Simulation summary

Task: estimate the r²SCAN result for Mg7Si2O8(OH)6 phase A (at 300 K).
Answer: phonon frequency below which 50% of the heat is carried for a grain size of 100 nm 98 cm^-1 and phonon frequency below which 90% of the heat is carried for a grain size of 100 nm 171 cm^-1

Task: estimate the r2SCAN+U result for cubic Ba2TaWO6 [Fm-3m] (at 600 K).
Answer: phonon frequency below which 50% of the heat is carried for a grain size of 100 nm 111 cm^-1 and phonon frequency below which 90% of the heat is carried for a grain size of 100 nm 322 cm^-1

Task: estimate the r2SCAN+U result for monoclinic BaNi3FeO8 [C2/m] (at 600 K).
Answer: phonon frequency below which 50% of the heat is carried for a grain size of 100 nm 147 cm^-1 and phonon frequency below which 90% of the heat is carried for a grain size of 100 nm 288 cm^-1

Q: What does r2SCAN+U give for monoclinic AgMn3O8 [C2/m] (at 300 K)?
A: The phonon frequency below which 50% of the heat is carried for a grain size of 100 nm is 74 cm^-1 and the phonon frequency below which 90% of the heat is carried for a grain size of 100 nm is 231 cm^-1.

Q: What does r2SCAN+U give for orthorhombic Fe3(BO3)2 [Pnnm] (at 300 K)?
A: The phonon frequency below which 50% of the heat is carried for a grain size of 100 nm is 89 cm^-1 and the phonon frequency below which 90% of the heat is carried for a grain size of 100 nm is 247 cm^-1.

Task: estimate the r²SCAN result for wurtz-stannite Li2CdGeO4 (at 600 K).
Answer: phonon frequency below which 50% of the heat is carried for a grain size of 100 nm 61 cm^-1 and phonon frequency below which 90% of the heat is carried for a grain size of 100 nm 241 cm^-1

Task: estimate the r²SCAN result for orthorhombic RbSr4(BO3)3 [Ama2] (at 600 K).
Answer: phonon frequency below which 50% of the heat is carried for a grain size of 100 nm 47 cm^-1 and phonon frequency below which 90% of the heat is carried for a grain size of 100 nm 213 cm^-1

Task: estimate the r²SCAN result for pseudowollastonite-type BaGeO3 [C2/c] (at 300 K).
Answer: phonon frequency below which 50% of the heat is carried for a grain size of 100 nm 48 cm^-1 and phonon frequency below which 90% of the heat is carried for a grain size of 100 nm 130 cm^-1

Task: estimate the r²SCAN result for tetragonal LaMnSbO [P4/nmm] (at 300 K).
Answer: phonon frequency below which 50% of the heat is carried for a grain size of 100 nm 68 cm^-1 and phonon frequency below which 90% of the heat is carried for a grain size of 100 nm 287 cm^-1

Q: What does r²SCAN give for orthorhombic Ba4MgSi2N6 [Fddd] (at 600 K)?
A: The phonon frequency below which 50% of the heat is carried for a grain size of 100 nm is 161 cm^-1 and the phonon frequency below which 90% of the heat is carried for a grain size of 100 nm is 371 cm^-1.

Q: What does r²SCAN give for orthorhombic La2Al2GeS8 [Cmc21] (at 300 K)?
A: The phonon frequency below which 50% of the heat is carried for a grain size of 100 nm is 46 cm^-1 and the phonon frequency below which 90% of the heat is carried for a grain size of 100 nm is 162 cm^-1.

Q: What does r2SCAN+U give for orthorhombic CoInGaO4 [Imma] (at 300 K)?
A: The phonon frequency below which 50% of the heat is carried for a grain size of 100 nm is 95 cm^-1 and the phonon frequency below which 90% of the heat is carried for a grain size of 100 nm is 230 cm^-1.

Task: estimate the r²SCAN result for Hg3BeS4 [I-42m] (at 300 K).
Answer: phonon frequency below which 50% of the heat is carried for a grain size of 100 nm 37 cm^-1 and phonon frequency below which 90% of the heat is carried for a grain size of 100 nm 225 cm^-1

Q: What does r2SCAN+U give for rhombohedral CaMn2SnO6 [R3] (at 300 K)?
A: The phonon frequency below which 50% of the heat is carried for a grain size of 100 nm is 90 cm^-1 and the phonon frequency below which 90% of the heat is carried for a grain size of 100 nm is 203 cm^-1.

Q: What does r²SCAN give for BiIrSe [P213] (at 300 K)?
A: The phonon frequency below which 50% of the heat is carried for a grain size of 100 nm is 59 cm^-1 and the phonon frequency below which 90% of the heat is carried for a grain size of 100 nm is 97 cm^-1.

Task: estimate the r2SCAN+U result for MnPO4·H2O [C2/c] (at 300 K).
Answer: phonon frequency below which 50% of the heat is carried for a grain size of 100 nm 101 cm^-1 and phonon frequency below which 90% of the heat is carried for a grain size of 100 nm 243 cm^-1